{"formula": "MoMg2B4", "sg": "R-3m, no. 166", "xc": "LDA", "conventional cell volume (hexagonal axes) [Å³]": 218.0, "number of atoms in the cell": 21, "volume per atom [Å³]": 10.38}
{"formula": "SnHf2C MAX phase", "xc": "OFR2", "conventional cell volume (8 atoms) [Å³]": 136.9}